DFT results

We ran DFT-HSE06 on Ga₆AsP₅ (R3, no. 146) and found that its calculated band gap is 2.05 eV.